Simulation summary

Calculations on Sc₂RhIrIn₄ (space group Amm2) with DFT-r2SCAN yield a nearest-neighbour Sc–Ir distance of 2.69 Å, a nearest-neighbour Sc–Rh distance of 2.70 Å, a nearest-neighbour Rh–In distance of 2.75 Å and a nearest-neighbour Ir–In distance of 2.76 Å.

Calculations on RbKGa2H8 (space group R-3) with DFT-r2SCAN yield a nearest-neighbour Ga–H distance of 1.58 Å, a nearest-neighbour K–H distance of 2.79 Å and a nearest-neighbour Rb–H distance of 2.99 Å.